* BaSr3Pd2O4F4 (space group P4mm): DFT (r2SCAN) μ_0M 0.008 T, P(E_F) -55 %
* strontium cerium protactinium phosphide (Sr2CePaP4) (space group P2/m): r²SCAN+rVV10 μ_0M 0.051 T, P(E_F) 70 %
* cesium silver rhenium bromide (CsAg2ReBr8) (space group P-1): r²SCAN+rVV10 μ_0M 0.088 T, P(E_F) 42 %
* K2PtCl6-type Rb2MoBr6: r²SCAN+U+rVV10 μ_0M 0.082 T
* intermetallic MnPt15In4 (space group P4/mmm): DFT (r2SCAN) μ_0M 0.17 T, P(E_F) 10 %
* rubidium uranium fluoride (Rb3UF8) (space group I4/mmm): r²SCAN+U μ_0M 0.050 T
* NH4YbP2O7 (space group P2_1/c): DFT (r2SCAN) μ_0M 0.068 T
* Mn4O7F (space group C2): r²SCAN+U μ_0M 1.32 T, P(E_F) 100 %